Calculated properties

Within r²SCAN, SrNa2GeS4 [I-42m] is found to have a unit cell volume of 385.0 Å³ and a number of formula units Z of 2.
Within r²SCAN, alpha-tin is found to have a unit cell volume of 282.9 Å³, a number of atoms in the cell of 8 and a volume per atom of 35.37 Å³.
RhLaGeO [P4/nmm] was studied in r²SCAN, where its unit cell volume equals 148.7 Å³, its number of formula units Z equals 2 and its volume per atom equals 18.59 Å³.
AlTh2C2 [I4/mmm] was studied in r²SCAN, where its unit cell volume equals 186.6 Å³ and its number of formula units Z equals 2.
BiSb3Se4Te2 [Pm] was studied in PBE+D3, where its unit cell volume equals 301.0 Å³, its number of atoms in the cell equals 10 and its volume per atom equals 30.10 Å³.
Ga4Fe [P4/mmm] was studied in r²SCAN, where its unit cell volume (5 atoms) equals 87.20 Å³.
Within PET-MAD-S 1.6 (machine-learned potential), Rh3Mg2Ge2 [R-3m] is found to have a unit cell volume (hexagonal axes) of 328.1 Å³ and a number of formula units Z of 3.
Within HSE, Ca3SeC3 [P-6m2] is found to have a unit cell volume of 133.2 Å³ and a number of formula units Z of 1.